compound & symmetry & functional & result \\
\hline
TcBr₃Cl & Cc & r2SCAN+rVV10 & Curie Weiss temperature -48 K \\
AgPt₄Ca & F4̄3m & r2SCAN & shear modulus 69.5 GPa; Young's modulus 183 GPa; Poisson ratio 0.32; density 14.4 g/cm³; hydrostatic bulk modulus 165 GPa; universal anisotropy index 0.25 \\
Cu₂IrSc₆ & Immm & r2SCAN & nearest neighbours (Cu–Cu) 2.27 Å; nearest neighbours (Sc–Cu) 2.64 Å; nearest neighbours (Sc–Ir) 2.73 Å \\
PdCoMgO₄ & Imma & r2SCAN+U & energy above hull 70 meV/atom; density 5.43 g/cm³ \\